DFT results

| compound | symmetry | theory | mean atomic volume [Å³/atom] |
|---|---|---|---|
| Cd4HgZnTe6 | P3m1, #156 | SG4 | 33.2 |
| Mg6WO8 | Fm-3m, #225 | r2SCAN meta-GGA | 10.1 |